Computed values

YMo2 (Fd-3m) by PBE → unit cell volume (Z = 8) 476.9 Å³
BaAgCuAs2 (P4/nmm) by PBEsol → unit cell volume (Z = 2) 206.0 Å³